Computed values

When Sc2Se2S (No. 12) is calculated with r2SCAN meta-GGA, the dominant Raman mode frequency is 159 1/cm, the % of total integrated Raman intensity in the dominant peak is 24, the Raman efficiency dS/dΩ of the most intense line is 840 ×10⁻⁹ per cm per sr, the Raman efficiency (total) is 3500 ×10⁻⁹ per cm per sr and the Tr(ε_∞)/3 is 8.11.